DFT results

r2SCAN+U predicts that Ra2YCu2CoO7 (Pmmm) has a unit cell volume (13 atoms) of 182.1 Å³ and a volume per atom of 14.01 Å³. r2SCAN+rVV10 gives CaIn$_{2}$Se$_{4}$ (calcium indium selenide) (Fd$\bar{3}$m) a cell volume V of 1578 Å³ and a number of atoms in the cell of 56.